CuLa (Cmcm, orthorhombic); DFT-r2SCAN; energy above hull (E_hull): 14 meV per atom; E_coh: 4.06 eV per atom; density of states at the Fermi level: 0.75 per eV per atom; band-structure Sommerfeld coefficient γ_band: 3.54 mJ/(mol K²); D_calc: 6.73 g/cc